Calculated properties

compound & symmetry & functional & result \\
\hline
KLiSi2O5 & P21 & r2SCAN+rVV10 & cell volume V (Z = 2) 230.2 Å³; volume per atom 12.79 Å³ \\
ZrNi$_{2}$Al$_{5}$ & I4/mmm & r2SCAN & cell volume V (16 atoms) 230.9 Å³ \\
LiNbMoB$_{6}$ & R3m & r2SCAN & cell volume V (hexagonal axes, 27 atoms) 233.3 Å³; volume per atom 8.640 Å³ \\
Sr$_{2}$InTaO$_{6}$ & P4/mmm & PBE & cell volume V 141.7 Å³; number of atoms in the cell 10; volume per atom 14.17 Å³ \\
Y2ScAg3 & P4/mmm & r2SCAN & cell volume V (6 atoms) 134.8 Å³; volume per atom 22.47 Å³ \\
TiSO4 & P1 & r2SCAN+U+rVV10 & cell volume V 1089 Å³; number of atoms in the cell 72; volume per atom 15.12 Å³ \\
NbW$_{2}$ & I4/mmm & PET-OMat-S (machine-learned potential) & cell volume V (6 atoms) 100.9 Å³ \\
Hf$_{2}$CO & R$\bar{3}$m & LDA & cell volume V (hexagonal axes, 12 atoms) 139.5 Å³; volume per atom 11.63 Å³ \\
CsPd$_{2}$F$_{5}$ & Imma & r2SCAN & cell volume V 550.4 Å³; number of formula units Z 4; volume per atom 17.20 Å³ \\
RbAuZn & P4/nmm & r2SCAN & cell volume V 169.9 Å³; number of atoms in the cell 6; volume per atom 28.32 Å³ \\
Fe$_{2}$(SeO$_{3}$)$_{3}$·H$_{2}$O & P2$_{1}$/c & r2SCAN+U & cell volume V 905.1 Å³; number of formula units Z 4 \\
VMoIrRh & Pmmm & MS-PBEl & cell volume V 56.09 Å³; number of atoms in the cell 4 \\
In$_{4}$NAs$_{3}$ & R3m & MACE-MPA-0 (machine-learned potential) & cell volume V (hexagonal axes) 623.1 Å³; number of atoms in the cell 24 \\
ZnIn$_{2}$SiP$_{4}$ & I$\bar{4}$2m & PBEsol & cell volume V (Z = 2) 350.0 Å³ \\
AuAlWO$_{6}$ & P2$_{1}$/c & r2SCAN & cell volume V 429.5 Å³; number of atoms in the cell 36; volume per atom 11.93 Å³ \\
TiAl$_{2}$Si & I$\bar{4}$m2 & PBEsol+SOC & cell volume V 116.4 Å³; number of formula units Z 2 \\